Simulation summary

TiCaTeO$_{6}$ (P312), V$_{\mathrm{Ca}}$ | HSE06 | transition level above valence band (+2/-2): 1.57 eV | transition level below conduction band (+2/-2): 2.73 eV
HgCuSeBr (Pmma), H$_{\mathrm{i}}$ | HSE06 | transition level above valence band (+1/0): 0.64 eV | transition level below conduction band (+1/0): 1.17 eV | transition level above valence band (0/-1): 1.12 eV | transition level below conduction band (0/-1): 0.70 eV
Ga$_{7}$ScN$_{8}$ (Cm), Mg$_{\mathrm{Sc}}$ | DD-RSH-CAM (remark: further charges may be stable) | transition level above valence band (0/-1): 0.92 eV | transition level below conduction band (0/-1): 2.84 eV
Y4C7 (P21/c), interstitial H | r2SCAN with HSE06 band edges | transition level above valence band (+1/0): 0.30 eV | transition level below conduction band (+1/0): 0.00 eV
Ag2ZnSiS4 (Pc), Sr on Ag's site, site 2a at 0 0.15 0 | r2SCAN with HSE06 band edges (remark: further charges may be stable) | transition level above valence band (+1/0): 2.91 eV | transition level below conduction band (+1/0): 0.04 eV
Ag2ZnSnS4 (I-42m), Ni on Sn's site | r2SCAN with HSE06 band edges | transition level above valence band (+1/0): 0.27 eV | transition level below conduction band (+1/0): 1.07 eV | transition level above valence band (0/-1): 0.68 eV | transition level below conduction band (0/-1): 0.66 eV
C (Fd$\bar{3}$m), As$_{\mathrm{C}}$-Be$_{\mathrm{C}}$ | HSE06 | transition level above valence band (+1/0): 1.62 eV | transition level below conduction band (+1/0): 3.69 eV | transition level above valence band (0/-1): 2.10 eV | transition level below conduction band (0/-1): 3.21 eV
WSb$_{2}$O$_{6}$ (P$\bar{1}$), Sb$_{\mathrm{i}}$ | r2SCAN with HSE06 band edges (remark: further charges may be stable) | transition level above valence band (+5/+3): 0.84 eV | transition level below conduction band (+5/+3): 1.61 eV
InZnAgTe$_{3}$ (Cm), V$_{\mathrm{In}}$ | HSE06 (remark: further charges may be stable) | transition level above valence band (-1/-2): 0.38 eV | transition level below conduction band (-1/-2): 0.64 eV
CaSrSi (Pnma), La$_{\mathrm{Ca}}$ | HSE06 (remark: further charges may be stable) | transition level above valence band (+1/0): 0.86 eV | transition level below conduction band (+1/0): 0.00 eV
wurtzite GaN (P6$_{3}$mc), Cd$_{\mathrm{Ga}}$-Ga$_{\mathrm{i}}$ | HSE06 | transition level above valence band (+2/0): 2.73 eV | transition level below conduction band (+2/0): 0.47 eV
Li$_{3}$BO$_{3}$ (P2$_{1}$/c), Zn$_{\mathrm{Li}}$, Wyck. 4e, frac. coords [0.22, 0.02, 0.89] | r2SCAN with HSE06 band edges | transition level above valence band (+1/-1): 5.29 eV | transition level below conduction band (+1/-1): 1.98 eV | transition level above valence band (-1/-3): 6.79 eV | transition level below conduction band (-1/-3): 0.48 eV
tetragonal SiS$_{2}$ (I$\bar{4}$2d), H$_{\mathrm{i}}$ | r2SCAN with HSE06 band edges | transition level above valence band (+1/-1): 2.59 eV | transition level below conduction band (+1/-1): 1.62 eV
Cd$_{4}$Te$_{3}$S (Pmn2$_{1}$), S$_{\mathrm{i}}$ | r2SCAN+rVV10 with HSE06 band edges (remark: further charges may be stable) | transition level above valence band (0/-2): 1.55 eV | transition level below conduction band (0/-2): 0.09 eV
m-ZrO$_{2}$, C$_{\mathrm{O}}$-Cl$_{\mathrm{O}}$ | HSE06 (remark: a level of C_O–Cl_O may be missing) | transition level above valence band (+4/+3): 2.60 eV | transition level below conduction band (+4/+3): 2.60 eV | transition level above valence band (+3/-1): 2.85 eV | transition level below conduction band (+3/-1): 2.36 eV | transition level above valence band (-1/-2): 5.16 eV | transition level below conduction band (-1/-2): 0.05 eV
AuGeAs (C2), Si on As's site | r2SCAN with HSE06 band edges | transition level above valence band (0/-1): 0.00 eV | transition level below conduction band (0/-1): 0.45 eV